Computed values

## iridium diselenide (IrSe2) (space group C2/m)
DFT (r2SCAN) results
volume of the conventional unit cell (Z = 6): 352.0 Å³
volume per atom: 19.55 Å³

## NbSiC2 (space group P-4m2)
PET-OMat-S (machine-learned potential) results
volume of the conventional unit cell: 49.94 Å³
number of atoms in the cell: 4

## TiMoPt3Co3 (space group P-4m2)
DFT (PBEsol) results
volume of the conventional unit cell: 105.0 Å³
number of atoms in the cell: 8
volume per atom: 13.12 Å³

## Ge7C (space group P-43m)
DFT (LDA) results
volume of the conventional unit cell: 154.1 Å³
number of formula units Z: 1

## NbNi2 (space group P63/mmc)
DFT (r2SCAN) results
volume of the conventional unit cell (12 atoms): 152.1 Å³

## Mn6N (space group C2/m)
DFT (r2SCAN) results
volume of the conventional unit cell (Z = 2): 184.4 Å³

## La2CuSn6 (space group Amm2)
DFT (PBEsol) results
volume of the conventional unit cell (Z = 2): 469.2 Å³

## Ta2NbPt (space group P4/mmm)
r²SCAN+SOC results
volume of the conventional unit cell (4 atoms): 68.26 Å³
volume per atom: 17.06 Å³

## SrAu4Te (space group F-43m)
DFT (r2SCAN) results
volume of the conventional unit cell: 527.0 Å³
number of formula units Z: 4
volume per atom: 21.96 Å³

## Fe3Co2Al3 (space group R3m)
DFT (r2SCAN) results
volume of the conventional unit cell (hexagonal axes, 24 atoms): 277.2 Å³

## In3SbSe3 (space group Pnma)
r²SCAN+rVV10 results
volume of the conventional unit cell (Z = 4): 777.8 Å³

## Na2Zn3(SeO3)4 (space group C2/c)
AM05 results
volume of the conventional unit cell (84 atoms): 1252 Å³

## Hf2Ti2CN3 (space group P3m1)
r²SCAN+SOC results
volume of the conventional unit cell: 86.30 Å³
number of atoms in the cell: 8

## Pt2AgAu5 (space group I4/mmm)
PET-OMAD-S (machine-learned potential) results
volume of the conventional unit cell: 260.9 Å³
number of formula units Z: 2

## LaCo2GeSi (space group I4mm)
AM05 results
volume of the conventional unit cell: 160.1 Å³
number of formula units Z: 2

## Y3Pd7Au2 (space group I4/mmm)
DFT (r2SCAN) results
volume of the conventional unit cell (24 atoms): 423.6 Å³